DFT results

When rhombohedral Sn₂C₉Si₅ in R3m is calculated with PET-OMat-S (machine-learned potential), the unit cell volume (hexagonal axes, Z = 3) is 557.4 Å³.
When hexagonal Pu₂Fe in P6̄2m is calculated with PET-OMat-S (machine-learned potential), the unit cell volume (Z = 3) is 187.6 Å³.
When triclinic CdZnPt₂F₁₂ in P1̄ is calculated with PBE, the cell volume V is 224.7 Å³ and the number of formula units Z is 1.
We ran r²SCAN+rVV10 on hexagonal bismuth tellurium chloride in P6₃mc and found that its unit-cell volume is 198.4 Å³ and its number of formula units Z is 2.
We ran r2SCAN on hexagonal ZnCrN₂ in P6₃mc and found that its volume of the unit cell (8 atoms) is 74.11 Å³.
When HgAg5Zn2 in I4/mmm is calculated with PBEsol, the unit cell volume is 265.7 Å³ and the number of atoms in the cell is 16.
When monoclinic YAl₃N₄ in Cm is calculated with r²SCAN+rVV10, the unit cell volume (Z = 2) is 194.6 Å³.
We ran PET-OMat-S (machine-learned potential) on AlBP2 in P-4m2 and found that its unit-cell volume is 64.19 Å³, its number of atoms in the cell is 4 and its volume per atom is 16.05 Å³.
When monoclinic Cu₂Al₂STe₃ in C2 is calculated with MACE-MPA-0 (machine-learned potential), the unit-cell volume is 411.3 Å³ and the number of formula units Z is 2.
We ran PBEsol on orthorhombic Pt₂Pd₂AlZn₃ in Fmm2 and found that its unit cell volume (Z = 4) is 445.2 Å³.
When alpha-elemental bismuth is calculated with PBE, the volume of the conventional unit cell (hexagonal axes, 6 atoms) is 221.6 Å³.
When YCu4In in F-43m is calculated with r2SCAN, the cell volume is 369.8 Å³, the number of formula units Z is 4 and the volume per atom is 15.41 Å³.
We ran PBEsol on tetragonal HfVGe in P4/nmm and found that its cell volume is 96.41 Å³, its number of formula units Z is 2 and its volume per atom is 16.07 Å³.
We ran optB86b-vdW on MgGa2SiN4 in Pmn21 and found that its unit cell volume (Z = 2) is 178.6 Å³.
We ran r2SCAN on rhombohedral Al₅N₃P₂ in R3̄m and found that its unit cell volume (hexagonal axes, Z = 3) is 327.0 Å³.
We ran PET-OMat-S (machine-learned potential) on monoclinic Na₂Sb₂Se₃S in Pm and found that its conventional cell volume is 205.8 Å³ and its number of atoms in the cell is 8.
We ran r2SCAN on tetragonal Mg₂Pd in I4/mmm and found that its cell volume (Z = 2) is 106.5 Å³.
We ran SevenNet-0 (machine-learned potential) on MgAl2TiO6 in P-3m1 and found that its unit-cell volume is 114.6 Å³ and its number of atoms in the cell is 10.
When orthorhombic Ag₃TeSe₄ in Cmmm is calculated with PBEsol, the unit-cell volume (Z = 2) is 339.8 Å³.
We ran LDA on PtIn2 in Fm-3m and found that its unit-cell volume (12 atoms) is 252.6 Å³.
When alpha-Ti in P63/mmc is calculated with EAM (force field), the volume of the unit cell (2 atoms) is 35.74 Å³ and the volume per atom is 17.87 Å³.
When trigonal In₂GaAs₃ in P3m1 is calculated with PBEsol, the unit cell volume is 158.1 Å³, the number of formula units Z is 1 and the volume per atom is 26.35 Å³.
We ran r²SCAN+D3(BJ) on monoclinic Hf₂Pt₃S₇Se₃ in Cm and found that its unit cell volume is 644.5 Å³ and its number of atoms in the cell is 30.
When tetragonal Pd₄SnSb in P4mm is calculated with PBEsol, the conventional cell volume (6 atoms) is 104.2 Å³.